DFT results

* rhombohedral BaRh2Cd (R-3m): HISS volume of the conventional unit cell (hexagonal axes) 303.5 Å³, number of atoms in the cell 12
* tetragonal MoRu2Co (P4/mmm): MACE-MPA-0 (machine-learned potential) volume of the unit cell (4 atoms) 53.92 Å³, volume per atom 13.48 Å³
* tetragonal BeSiS3 (I-42d): r2SCAN+rVV10 unit-cell volume 715.6 Å³, number of formula units Z 8, volume per atom 17.89 Å³
* trigonal Ca2RuZn6 (P-3m1): HSE06 hybrid DFT unit cell volume (9 atoms) 168.2 Å³
* monoclinic CoSi3P3 (P21): DFT (PBE) cell volume 433.7 Å³, number of atoms in the cell 28, volume per atom 15.49 Å³
* orthorhombic Sc3CoC4 (Immm): DFT-LDA unit cell volume (16 atoms) 168.6 Å³, volume per atom 10.54 Å³
* orthorhombic Ho3Pd4Ge4 (Immm): DFT (PBE) cell volume (Z = 2) 413.4 Å³
* monoclinic Cd4Bi6ICl (C2): vdW-DF-cx cell volume 789.2 Å³, number of formula units Z 2
* trigonal BaIrGeO6 (P312): DFT-LDA (remark: not the ground state; doubtful) unit cell volume (Z = 1) 125.2 Å³
* orthorhombic KZr2Te6 (Immm): r2SCAN+rVV10 unit-cell volume (Z = 2) 560.9 Å³, volume per atom 31.16 Å³
* monoclinic K2CdGeSe3S (Cm): PET-OMat-S (machine-learned potential) volume of the unit cell 454.0 Å³, number of atoms in the cell 16, volume per atom 28.38 Å³
* hexagonal ZrRuSi (P-62m): MS-B86bl volume of the conventional unit cell (9 atoms) 142.7 Å³